First-principles data

Q: What does r2SCAN+rVV10 give for Cs3La2DySe6 (C2/m)?
A: The energy spacing of the two uppermost valence bands is 0.00 eV.

Q: What does r2SCAN+rVV10 give for K5HCl4 (R-3m)?
A: The energy spacing of the two uppermost valence bands is 2.02 eV.

Task: estimate the r2SCAN+rVV10 result for ordered Cs₁.₅Rb₀.₅ZnCl₄ (#164).
Answer: energy spacing of the two uppermost valence bands 0.00 eV

Q: What does r2SCAN meta-GGA give for Li₂ZnN₂H₂ (#60)?
A: The energy spacing of the two uppermost valence bands is 0.23 eV.

Task: estimate the r2SCAN+rVV10 result for Cs₂TeS₂ (#36).
Answer: energy spacing of the two uppermost valence bands 0.15 eV

Q: What does r2SCAN+rVV10 give for Ba₄PSe₂Br (#10)?
A: The energy spacing of the two uppermost valence bands is 0.11 eV.

Q: What does r2SCAN+rVV10 give for AlCl₄ (#2)?
A: The energy spacing of the two uppermost valence bands is 0.22 eV.

Task: estimate the r2SCAN meta-GGA result for Tb₂TiO₅ (#62).
Answer: energy spacing of the two uppermost valence bands 0.00 eV